Simulation summary

trigonal Hf3Sc2N4 (P-3m1) was studied in PET-OMAD-S (machine-learned potential), where its cell volume per atom equals 13 Å³/atom. Within MACE-MPA-0 (machine-learned potential), orthorhombic Pt3Fe3Nb2 (Pmmm) is found to have a lowest Γ-point phonon frequency excluding acoustic modes (imaginary reported as negative) of 90.17 cm⁻¹. rhombohedral Mn9Ti2Sc (R-3m) was studied in r²SCAN, where its K_0 equals 69 GPa. tetragonal Pt4PdTi5 (P4/mmm) was studied in r²SCAN, where its Ti-projected spin moment magnitude from a calculation with spin-orbit coupling equals 0.60 μB. GeSi8As7 (P2/m) was studied in r²SCAN, where its theoretical energy band gap equals 0.6 eV. Within r²SCAN+U, cubic Cu6GdO8I (Fm-3m) is found to have a cell volume per atom of 13 Å³/atom. Within strained cells' levels (r²SCAN, without spin-orbit coupling), Ba3(BO3)As (P63/mmc) is found to have a deformation potential constant for holes of 2.4 eV. tetragonal ZnSc2Si2 (P4/mbm) was studied in r²SCAN, where its reflectivity for light of wavelength 450 nm equals 51 %, its reflectivity for light of wavelength 550 nm equals 46 %, its reflectivity for light of wavelength 633 nm equals 47 % and its reflectivity for light of wavelength 650 nm equals 47 %. Within r²SCAN, tetragonal Ti4SiB (P4/mcc) is found to have a volume-specific absorption cross-section σ_abs/V of a small sphere in H₂O (400–700 nm) of 14 μm²/μm³ and a volume-specific absorption cross-section σ_abs/V of a small sphere in H₂O (700–1350 nm) of 6.4 μm²/μm³. Within r²SCAN, orthorhombic IrLa (Pnma) is found to have a density of states at the Fermi energy including spin-orbit interaction of 0.32 per eV per atom and a binding energy per atom relative to free atoms (SOC included) of 5.80 eV per atom. Within AMSET without the carriers' screening of phonons (r²SCAN's bands fitted to HSE06's, with spin-orbit coupling), ScIn3S6 (R3) is found to have a μ_n at 900 K from AMSET of 15 cm² V⁻¹ s⁻¹, a maximum n-type power factor at 900 K (AMSET) of 5.1 μW/(cm K²), an AMSET thermopower at n = 10¹⁹ cm⁻³ and T = 900 K of -336 uV/K, a peak n-type ZT at 900 K with an assumed lattice thermal conductivity of 0.36, an electron mobility μ_e at 900 K along the second-highest-mobility axis (AMSET) of 19 cm² V⁻¹ s⁻¹ and a 1/τ_POP (electrons, pure crystal, 900 K) of 252.6 per ps. MgNi15Ge4 (P4/mmm) was studied in r²SCAN, where its formation energy from the elements equals -0.2 eV per atom. tetragonal CrFeCoO4 (P4_122) was studied in r²SCAN+U, where its V_zz at the Co nucleus equals -1.04 ×10²¹ V/m², its asymmetry parameter of the electric field gradient at Co equals 0.78, its unsigned quadrupole coupling constant (QCC) of Co equals 10.5 MHz, its highest Co NQR frequency equals 2.11 MHz, its V_zz at the Fe nucleus equals -1.90 ×10²¹ V/m² and its asymmetry parameter of the electric field gradient at Fe equals 0.11. orthorhombic Al5Ir2 (Cccm) was studied in r²SCAN, where its interband imaginary permittivity ε″ at 0.5 eV equals 28, its interband imaginary permittivity ε″ at 0.75 eV equals 24, its interband imaginary permittivity ε″ at 1 eV equals 22, its interband imaginary permittivity ε″ at 1.25 eV equals 19, its interband imaginary permittivity ε″ at 1.5 eV equals 16 and its interband imaginary permittivity ε″ at 2 eV equals 17. FrAlS2 (C2/c) was studied in r²SCAN+rVV10, where its E_hull equals 0.0 meV per atom, its ρ equals 4.18 g cm⁻³ and its ΔH_f (incl. SOC) equals -1.532 eV per atom. Within r²SCAN, orthorhombic Ca2Ge (300 K) is found to have a frequency below which phonons contribute 50% of κ_L of 54 cm⁻¹ and a frequency below which phonons contribute 90% of κ_L of 144 cm⁻¹. monoclinic CsV3O19P5 (Cm) was studied in r²SCAN+U shifted to the HSE06 gap, where its RI (long-wavelength limit) equals 1.83, its ε_∞ equals 3.33, its refractive index at 589 nm equals 1.93, its long-wavelength refractive-index anisotropy equals 0.069, its birefringence Δn at 589 nm equals 0.077 and its direct absorption onset at α = 1 μm⁻¹ equals 2.59 eV. Rh2VSn (I4/mmm) was studied in optB88-vdW, where its formation energy from the elements equals -0.4 eV per atom. Within r²SCAN, tetragonal Al4Co5Si (P4/mmm) is found to have an average second-order on-site IFC of Co atoms of 192 N/m, an average second-order on-site IFC of Al atoms of 185 N/m and an average second-order on-site IFC of Si atoms of 175 N/m. Within r²SCAN+rVV10, monoclinic ZnAuBa2N (P2_1/m) is found to have an unscreened Drude plasma frequency ħω_p of 2.73 eV, an unscreened plasma energy (minimum over polarisation directions) of 1.85 eV, a lowest plasmon energy of 1.84 eV, a width of the transparency window above the plasmon of 0.00 eV, an opaque-surface solar absorptance α_sol of 59 % and a luminous transmittance of a 10 nm thick film of 51 %. CsCl-type InPd was studied in r²SCAN, where its wavelength of the reflectance dip equals 600 nm and its dip reflectance equals 39 %. A (010)-oriented surface of monoclinic Sn4Al2Sr3 (C2/m) (9.1 Å slab) was studied in GGA-PBEsol, where its N(E) within ~0.2 eV of E_F equals 0.420 states/eV per atom. Cu7Sn (Fm-3m) was studied in vdW-DF2, where its formation energy from the elements equals 0.1 eV per atom. Conduction-band electrons in tetragonal Cu2CaF8 (I422) was studied in r²SCAN + SOC, where its Seebeck coefficient at 600 K and a carrier concentration of 1e+18 cm⁻³ equals -810 uV/K, its Seebeck coefficient at 600 K and a carrier concentration of 1e+19 cm⁻³ equals -612 uV/K, its Seebeck coefficient at 600 K and a carrier concentration of 1e+20 cm⁻³ equals -414 uV/K and its Seebeck coefficient at 600 K and a carrier concentration of 1e+21 cm⁻³ equals -218 uV/K. Within r²SCAN+rVV10, manganese dissolved at low concentration in rhombohedral Sb4Te3 (R-3m) (remark: it replaces Sb) is found to have a ΔH_sol at saturation of -0.10 eV, a ΔV of -13.9 Å³ per solute atom and a magnetic moment m of the solute of 4.4 μB. Within r²SCAN, trigonal Hf4CNS2 (P-3m1) is found to have a 3p-projected electron count per S site in the occupied bands of 4.5 and an occupied S 3p band centre relative to E_F of -5.97 eV. Within r²SCAN+rVV10, amorphous Ge10Se90 (remark: a learned potential made the glass; this method failed its lab check; its conductivities tend to be low) is found to have an AF thermal conductivity at 600 K of 0.131 W/mK. ε-HfH2 (I4/mmm) was studied in HSE06 + SOC, where its relaxation-time-normalized electrical conductivity of the undoped crystal parallel to the a axis at 300 K equals 270 ×10¹⁸ per Ω m s, its relaxation-time-normalized electrical conductivity of the undoped crystal parallel to the a axis at 600 K equals 270 ×10¹⁸ per Ω m s, its relaxation-time-normalized electrical conductivity of the undoped crystal parallel to the a axis at 900 K equals 280 ×10¹⁸ per Ω m s, its c-axis electrical conductivity per relaxation time σ/τ of the undoped material at 300 K equals 290 ×10¹⁸ per Ω m s, its c-axis electrical conductivity per relaxation time σ/τ of the undoped material at 600 K equals 290 ×10¹⁸ per Ω m s and its c-axis electrical conductivity per relaxation time σ/τ of the undoped material at 900 K equals 300 ×10¹⁸ per Ω m s. The Ce_La defect in hexagonal AgLa3SiS7 (P6_3) was studied in r²SCAN with HSE06 band edges, where its number of unpaired electrons (q = +1) equals 0.00 and its number of unpaired electrons (q = 0) equals 1. Within r²SCAN, Cd4ZnF10 (R-3m) is found to have a m_e* (∥ ab) of 0.42 m_e and a m_e*[001] of 0.46 m_e. Free holes in monoclinic Al2Sr2SiO7 (P2_1) was studied in HSE06 + SOC (remark: The holes are so heavy that they may hop rather than move in bands, which the calculation assumes), where its maximum PF/τ at 300 K equals 8.3 ×10¹⁰ W/(m K² s), its maximum PF/τ at 600 K equals 9.7 ×10¹⁰ W/(m K² s) and its maximum PF/τ at 900 K equals 9.6 ×10¹⁰ W/(m K² s). triclinic O2RhF6 (P-1) was studied in r²SCAN+rVV10, where its C44 equals 7.1 GPa, its C55 equals 7.7 GPa, its C66 equals 8.2 GPa and its C16 equals -2.8 GPa.